Computed values

Calculations on Hg5MnSe2Te4 in P3m1 with MACE-MPA-0 (machine-learned potential) (remark: not the ground state) yield a polycrystalline shear modulus in the Voigt-Reuss-Hill approximation of 14.10 GPa, an aggregate Young's modulus Y (VRH) of 37.81 GPa, an elastic constant C11 of 63.94 GPa, an elastic constant C12 of 31.50 GPa, an elastic constant C13 of 25.04 GPa and an elastic constant C33 of 65.53 GPa. With r2SCAN, we obtain for NiSnSb in Pmn21 a principal component of the electric field gradient at the nickel site of -2.41 ×10²¹ V/m², a nickel electric field gradient (EFG) asymmetry parameter of 0.62, a Ni NQCC (absolute value) of 9.45 MHz, a highest ν_NQR(Ni) of 5.02 MHz, a principal component of the electric field gradient at the tin site of -13.0 ×10²¹ V/m² and a tin electric field gradient (EFG) asymmetry parameter of 0.11. With r2SCAN+rVV10, we obtain for TlHBr in Immm an average Bader charge of Tl of 0.67 e, an average Bader charge of H of -0.01 e and an average Bader charge of Br of -0.66 e. Calculations on AgSH in Aem2 with r2SCAN+rVV10 shifted to the HSE06 gap yield a calculated onset–gap separation (E_onset − E_gap) of 0.40 eV, a photon energy at which the direct absorption coefficient reaches 10 μm⁻¹ of 3.34 eV, an absorption coefficient at 589 nm from direct transitions of 0.00 per μm and an ideal solar cell efficiency η (thickness L = 0.5 μm, direct absorption) of 5.9 %. Calculations on Mg2HgO3 in I4/mmm with HSE06 (remark: doubtful) yield a calculated smallest valence-to-conduction band gap at the same k-point of 2.547 eV. Calculations on a Mg_{Cu} center in CaCuSF in P4/nmm (defect formation energy minimized over growth conditions) with r2SCAN with HSE06 band edges (remark: further charges may be stable) yield a midgap formation energy of 2.13 eV. With r2SCAN + SOC, we obtain for Ba2Ca2P2Se in I4/mmm (remark: The undoped crystal's own electrons and holes change the coefficient by 10 μV/K or more up to 10¹⁸ per cm³ at 600 K and up to 10¹⁹ at 900 K, and the second set's often at heavier doping and lower temperature too. Those values, of which some even have their sign reversed, hang on the gap, and on giving electrons and holes the same relaxation time. r2SCAN usually makes a gap too narrow. HSE06 gives these bands a gap of 1.00 eV) a thermopower of the undoped material at 600 K assuming DOS-proportional scattering of -496 μV/K and a thermopower of the undoped material at 900 K assuming DOS-proportional scattering of -349 μV/K. With SG4, we obtain for α-TiPt a wavenumber of the lowest-lying optical phonon at the Brillouin zone centre (negative if imaginary) of 73.44 cm-1. Calculations on YSnBi in Cmcm with r2SCAN+rVV10 (remark: metallic, and in good metals electrons carry most of the heat) yield a ratio of bulk modulus to shear modulus of 1.79, a vl of 3.63 km/s, a transverse acoustic velocity of 2.05 km/s, an average sound velocity of 2.28 km/s, a θ_Debye of 224 K and a κL,min of 0.47 W/m-K. Calculations on ReSe2Cl12 in Fdd2 with r2SCAN+rVV10 yield an average Bader charge of Re of 1.83 e, an average Bader charge of Se of 1.32 e and an average Bader charge of Cl of -0.37 e. Calculations on Ba2LuCrO6 in Fm-3m with r2SCAN+U yield a principal component of the electric field gradient at the barium site of -2.47 ×10²¹ V/m², a barium electric field gradient (EFG) asymmetry parameter of 0.00, a Ba NQCC (absolute value) of 14.1 MHz, a highest ν_NQR(Ba) of 7.05 MHz, a principal component of the electric field gradient at the lutetium site of -1.29 ×10²¹ V/m² and a lutetium electric field gradient (EFG) asymmetry parameter of 0.00. With r2SCAN, we obtain for Nb4Zn5 in I4/mmm a R(450 nm) of 50 %, a R(550 nm) of 51 %, a R(633 nm) of 50 % and a R(650 nm) of 51 %. With r2SCAN, we obtain for RbAlBP2O8(OH) in P21/c a principal component of the electric field gradient at the boron site of -0.24 ×10²¹ V/m², a boron electric field gradient (EFG) asymmetry parameter of 0.11, a B NQCC (absolute value) of 0.238 MHz and a highest ν_NQR(B) of 0.119 MHz. Calculations on the (100) facet of HfMo2Ga2 in P4/mbm (film thickness 10.3 Å) with r2SCAN yield an E_vac − EF of 4.30 eV. With HSEsol, we obtain for MgSi4C4 in R-3m a magnetic moment of 0.00 μ_B/atom. Calculations on Cr2Ni3Rh3 in Pmmm with r2SCAN yield an unscreened Drude plasma energy of 4.84 eV, a lowest of the three principal unscreened plasma energies of 4.21 eV, a position of the lowest plasmon resonance of 23.09 eV, a plasmonic figure of merit −ε′/ε″ at 633 nm of 0.07, a solar energy absorption of an opaque layer of 31 % and a luminous transmittance T_lum for a 10 nm thin film of 9 %. With r2SCAN, we obtain for Ca3Pd in Pnma a superconducting Tc for a Coulomb pseudopotential of 0.10 of 0.00 K and a superconducting Tc for a Coulomb pseudopotential of 0.16 of 0.00 K. Calculations on Sc2ZrO in Cmmm with r2SCAN yield a Sc–O nearest-neighbor distance of 2.15 Å, a Zr–O nearest-neighbor distance of 2.54 Å and a Zr–Zr nearest-neighbor distance of 3.15 Å. With r2SCAN+rVV10, we obtain for Na3Bi3USe8 in R-3m a magnitude of ms(U) with SOC of 1.82 μB. Calculations on Ta14NbSn in Cmmm with r2SCAN yield a Re(ε) at 633 nm of -4.8 and an ε2 at 633 nm of 15. Calculations on Hf5TaC6 in C2/m with RPBE yield an adsorption energy of atomic oxygen at the GGA-RPBE level of 0.154 eV. With r2SCAN+U+rVV10, we obtain for KCaFeCl5 in C2/c a me* (DOS) of 22 m0, a Nc at room temperature of 2.6e+21 cm⁻³, a gap to the next-higher conduction band in the same spin channel of 0.00 eV, a valence-band hole effective mass of 29 m0, a DOS effective mass m*_DOS (holes) of 11 m0 and an effective density of states in the valence band at room temperature of 8.6e+20 cm⁻³. Calculations on the (001) facet of Y5Si4 in Pnma (terminated by 4 Y, with Si beneath) with r2SCAN yield an E_vac − EF of 2.96 eV. With r2SCAN, we obtain for interstitial S (S_{i}) diffusion in strontium titanate in I4/mcm (tetragonal, +2 charge state) a ΔEm for 3D migration of 1.11 eV. With r2SCAN+rVV10, we obtain for Rb2AgI3 in Pnma a hole mass along the b-axis of 2.8 m0, a hole eff. mass (a direction) of 13 m0 and a hole effective mass along the c axis of 15 m0. With r2SCAN+rVV10, we obtain for Ba3InSb3 in Pnma a cell volume per atom of 39.0 Å3/atom. Calculations on amorphous Si29.8Ca6.1O60.9N3.2 with r2SCAN+rVV10 (remark: a learned potential made the glass; this method failed its lab check; its conductivities tend to be low) yield an Allen-Feldman thermal conductivity at 100 K of 0.450 W/m-K, an Allen-Feldman thermal conductivity at 150 K of 0.624 W/m-K, an Allen-Feldman thermal conductivity at 200 K of 0.745 W/m-K, an Allen-Feldman thermal conductivity at 250 K of 0.832 W/m-K, an Allen-Feldman thermal conductivity at 400 K of 0.986 W/m-K and an Allen-Feldman thermal conductivity at 500 K of 1.04 W/m-K. Calculations on a Mg_{Tb} center in LiTbSe2 in R-3m (defect formation energy minimized over growth conditions) with r2SCAN with HSE06 band edges yield a midgap formation energy of 0.06 eV. With r2SCAN, we obtain for YIrZn in Cmcm a CIELAB lightness L* of 75, an a* (CIELAB colour) of 3, a colour coordinate b* of 5 and a C* of 6. Calculations on the random-alloy phase of Au1−xAlx (x = 0.508) in Fm-3m with r2SCAN (remark: The cell didn't keep the structure that is given, since its atoms moved up to 2.1 Å from their sites and it was strained by 7%, so its values are those of a distorted form) yield a mixing enthalpy of -243.7 meV per atom, a solid-solution interaction parameter W of -0.975 eV per shared site, a theoretical density of 10.37 g/cm3 and an excess volume relative to Vegard's law of 6.8 %. Calculations on RbKPb2Sb2 in P3m1 with r2SCAN+rVV10 yield a convex hull distance ΔE_hull of 1 meV per atom, an energy of cohesion of 2.67 eV per atom, a theoretical density of 5.63 g/cm3 and an energy of formation including the spin-orbit interaction of -0.407 eV per atom. Calculations on Ce2VO2Se2 in C2/m with r2SCAN yield a convex hull distance ΔE_hull of 0.0 meV per atom, an energy of cohesion of 6.01 eV per atom and a theoretical density of 6.34 g/cm3.